DFT results

[DFT-r2SCAN] Ca1 O3 Te1 in P2_1: highest polar longitudinal frequency = 805 cm-1
[r2SCAN+U and HSE06] Cr1 Fe3 O8 Zn2 in R-3m: highest polar longitudinal frequency = 661 cm-1
[PBEsol+U] Ca1 Cr1 F6 in R-3: highest polar longitudinal frequency = 693 cm-1
[r2SCAN and r2SCAN+rVV10] B1 SrS: highest polar longitudinal frequency = 293 cm-1 [experiment: zone-centre LO phonon 282 cm⁻¹]
[DFT-r2SCAN] LiInSi2O6 in C2/c: highest polar longitudinal frequency = 1155 cm-1
[r2SCAN and r2SCAN+rVV10] S1 Se2 Sr6 Te3 in C2/m: highest polar longitudinal frequency = 218 cm-1
[r2SCAN+U and HSE06] Na2Li3FeO4 in Pnnm: highest polar longitudinal frequency = 779 cm-1
[r2SCAN and HSE06] F6 Sr1 Zn1 in P-1: highest polar longitudinal frequency = 508 cm-1
[DFT-r2SCAN] hexagonal Ga2S3 in P6_1: highest polar longitudinal frequency = 427 cm-1 [experiment: Ga2S3 (γ, F-43m): zone-centre LO phonon 360 cm⁻¹ (298 K, infrared reflectivity)]
[r2SCAN+U and HSE06] Al1 O3 V1 in P2_1/m: highest polar longitudinal frequency = 911 cm-1
[r2SCAN+U and HSE06] fresnoite-type Rb2V3O8: highest polar longitudinal frequency = 1050 cm-1
[r2SCAN+U and HSE06] Fe1 O4 Sn1 Zn1 in Imma: highest polar longitudinal frequency = 662 cm-1